Simulation summary

tetragonal CuAl₂(211)/chalcopyrite-type CuPN₂(110) interface by r²SCAN+rVV10 (remark: this method failed a lab check: work of separation) → work of separation W_sep 2.30 J/m2
monoclinic Ba₂ZnO₃(001)/orthorhombic CsPbBr₃(010) interface by r²SCAN+rVV10 → work of separation W_sep 1.11 J/m2, shortest nearest-neighbor distance across the interface 2.18 Å, interface dipole -2.63 eV
P63mc MgTe(11-20) on Cmc21 Bi2GeO5(100) by r²SCAN+rVV10 → work of separation W_sep 1.20 J/m2, shortest nearest-neighbor distance across the interface 2.01 Å, interface dipole 1.71 eV
cubic SrZrO₃(100)/TiO₂(100) (P4₂/mnm) interface by r²SCAN+rVV10 → work of separation W_sep 1.46 J/m2, shortest nearest-neighbor distance across the interface 1.84 Å, interface dipole -2.80 eV
ε-Cu₁₅Si₄(100)/hexagonal LiO(10-12) interface by r²SCAN+rVV10 (remark: this method failed a lab check: work of separation) → work of separation W_sep 3.03 J/m2
P4132 Ta3Al2C(110) on Fm-3m Co2MnSi(110) by r²SCAN+rVV10 → work of separation W_sep 3.83 J/m2, shortest nearest-neighbor distance across the interface 1.96 Å, contact potential difference -0.548 eV
orthorhombic SnS(100)/orthorhombic V₂MoO₈(010) interface by r²SCAN+rVV10 → work of separation W_sep 0.76 J/m2, shortest nearest-neighbor distance across the interface 2.09 Å
orthorhombic Ca₂Si(001)/monoclinic TaON(100) interface by r²SCAN+rVV10 → work of separation W_sep 1.41 J/m2, shortest nearest-neighbor distance across the interface 1.79 Å, interface dipole -2.91 eV
fcc Cu(111)/cubic ZnS(110) interface, fit 3 by r²SCAN+rVV10 (remark: this method failed a lab check: work of separation) → work of separation W_sep 1.16 J/m2
C11b TaNi₂(112)/tetragonal CrO₂(100) interface, fit 2 by r²SCAN+rVV10 → work of separation W_sep 3.82 J/m2, shortest nearest-neighbor distance across the interface 1.87 Å, contact potential difference -2.62 eV
bcc Cr(110)/tetragonal BaTe₃(100) interface by r²SCAN+rVV10 (remark: this method failed a lab check: work of separation) → work of separation W_sep 2.39 J/m2
rhombohedral CdCN₂(11-20)/hexagonal BaAgSb(0001) interface by r²SCAN+rVV10 → work of separation W_sep 1.32 J/m2, shortest nearest-neighbor distance across the interface 2.63 Å, interface dipole 2.52 eV
cubic antiperovskite Na₃OCl(100)/cubic AgSbF₆(100) interface by r²SCAN+rVV10 → work of separation W_sep 1.02 J/m2, shortest nearest-neighbor distance across the interface 2.04 Å, interface dipole -1.07 eV
rhombohedral NaScO₂(10-14)/tetragonal SnO₂(100) interface, fit 2 by r²SCAN+rVV10 → work of separation W_sep 1.09 J/m2, shortest nearest-neighbor distance across the interface 2.04 Å, interface dipole -2.14 eV
I41md NbP(103) on I4/mcm Mo2B(101) by r²SCAN+rVV10 → work of separation W_sep 3.72 J/m2, shortest nearest-neighbor distance across the interface 2.02 Å, contact potential difference 0.88 eV
Cr(110) on YF3(001) (β-YF3 structure) by r²SCAN+rVV10 (remark: this method failed a lab check: a work of adhesion's change between two substrates) → work of separation W_sep 0.95 J/m2, work of adhesion Wad (at most 2γ_metal) 0.95 J/m2, contact angle (CA) 134 °
TiAl3-type NbGa₃(101)/tetragonal LaOF(101) interface by r²SCAN+rVV10 (remark: this method failed a lab check: work of separation) → work of separation W_sep 1.03 J/m2
trigonal La₂O₂Se(01-11)/cubic SiGe(110) interface by r²SCAN+rVV10 → work of separation W_sep 1.14 J/m2, shortest nearest-neighbor distance across the interface 1.69 Å, interface dipole -1.67 eV
cubic TiN(100)/rhombohedral SrNiF₆(11-20) interface by r²SCAN+rVV10 (remark: this method failed a lab check: work of separation) → work of separation W_sep 3.83 J/m2
NaCl-type GdSb(100)/fcc Cu(111) interface by r²SCAN+rVV10 → work of separation W_sep 1.93 J/m2, shortest nearest-neighbor distance across the interface 2.62 Å, contact potential difference -0.83 eV
R3m MoS2(0001) on I-42d CuBSe2(101) by r²SCAN+rVV10 → work of separation W_sep 0.42 J/m2, shortest nearest-neighbor distance across the interface 2.25 Å, interface dipole -0.05 eV
tetragonal BaS₃(100)/hexagonal InN(0001)A interface by r²SCAN+rVV10 → work of separation W_sep 1.36 J/m2, shortest nearest-neighbor distance across the interface 1.61 Å
tetragonal Zr₂Ni(101)/fcc Cu(100) interface, fit 3 by r²SCAN+rVV10 → work of separation W_sep 3.49 J/m2, shortest nearest-neighbor distance across the interface 2.38 Å, contact potential difference -0.962 eV
rhombohedral NiS(11-20)/cubic BaSnO₃(100) interface by r²SCAN+rVV10 (remark: this method failed a lab check: work of separation) → work of separation W_sep 0.82 J/m2